Calculated properties

Crystal & Symmetry & System & Theory & Remark & Result \\
\hline
YRh2Zn4 & P42/mnm & - & r2SCAN meta-GGA & - & formation energy -0.51 eV per atom \\
Y2Pd4GeSi3 & P-4m2 & - & r2SCAN meta-GGA & - & electrons per atom (filled shells, Y 4d) 2.1; band centre from the Fermi level (filled shells, Y 4d) -2.58 eV; electrons per atom (filled shells, Pd 4d) 9.2; band centre from the Fermi level (filled shells, Pd 4d) -4.18 eV; electrons per atom (filled shells, Ge 4s) 1.4; band centre from the Fermi level (filled shells, Ge 4s) -9.38 eV \\
Ti$_{3}$Ni$_{2}$Ga & Fd$\bar{3}$m, cubic & - & r2SCAN meta-GGA & - & bulk modulus 158 GPa \\
wurtzite AlN & P63mc & Be on Al's site next to a vacancy of Al & HSE06 hybrid DFT & Be_Al–v_Al(-4) may not be converged; Be_Al–v_Al can rearrange into a lower defect & transition level above valence band (-3/-4) 3.77 eV; transition level below conduction band (-3/-4) 1.83 eV \\
K3Y(AsO4)2 & P-3m1 & - & r2SCAN meta-GGA & - & field gradient Vzz (Y) 0.32 ×10²¹ V/m²; field gradient's asymmetry (Y) 0.00; field gradient Vzz (As) -9.08 ×10²¹ V/m²; field gradient's asymmetry (As) 0.00; quadrupole coupling size (As) 68.3 MHz; highest NQR line (As) 34.2 MHz \\
Rh$_{3}$Te$_{2}$ & Cmcm, orthorhombic & - & r2SCAN meta-GGA & - & mean Bader basin volume (Rh) 16.6 Å³; mean Bader basin volume (Te) 20.2 Å³ \\
TiV$_{2}$Mn$_{3}$ & P4/mmm, tetragonal & - & r2SCAN meta-GGA & - & resistivity times mean free path along worst axis 15.3 ×10⁻¹⁶ Ω m²; spin polarisation of current -1 % \\
potassium calcium iodide & Cmcm, orthorhombic & - & r²SCAN+rVV10 & - & electron mass (along a) 0.37 m_e; electron mass (along b) 0.85 m_e; electron mass (along c) 1.8 m_e \\